Q: What does r2SCAN give for La2Y2O4TeSe (space group Amm2)?
A: The mean separation ⟨d⟩ between selenium and its 22 closest neighbors is 3.734 Å.